- Fe-Pt compound Fe7Pt in #229, neutral missing iron atom (VFe) (next to 8 Fe), 32-atom simulation cell: DFT-r2SCAN density of electronic states g(E) within roughly 0.4 eV on either side of the Fermi level 0.512 states/eV per atom, spin polarization near the Fermi level -50.30 %, total spin moment per cell 77.77 μB, maximum atom-resolved spin moment 3.076 μB